First-principles data

Task: estimate the r²SCAN with the gap of HSE06, with independent particles result for BaPbTi2O6 [I4mm] (gap: HSE06, wavelength: 215, period: 87, width: 26, height: 130).
Answer: film's refractive index n at 215 nm 3.12 and film's extinction coefficient k at 215 nm 1.29

Q: What does DFT-r2SCAN give for AuSn [I4/mmm]?
A: The plasma frequency is 7.96 eV, the rms Fermi velocity is 11.4 ×10⁵ m/s, the resistivity times mean free path is 9.30 ×10⁻¹⁶ Ω m², the lowest plasma frequency is 7.79 eV, the highest plasma frequency is 8.28 eV and the resistivity times mean free path along best axis is 8.83 ×10⁻¹⁶ Ω m².

Task: estimate the r²SCAN+rVV10 with HSE06 band edges result for a Ni(100) contact to Sr3Ti2O7(001) (remark: this method failed a lab check: a barrier's change between two metals on one substrate).
Answer: electron barrier 0.58 eV and hole barrier 2.87 eV

Q: What does DFT-r2SCAN give for MgTiCdGa [Pmmm]?
A: The longest distance from Ti to its first shell of neighbours is 2.987 Å.